Calculated properties

Q: What does r²SCAN with spin–orbit coupling give for Li₃YSe₃ (space group R-3)?
A: The valence split off energy is 0.40 eV, the valence spin splitting is 0.00 meV, the valence spin splitting coefficient α is 0.00 eV Å, the conduction spin splitting is 0.00 meV and the conduction spin splitting coefficient α is 0.00 eV Å.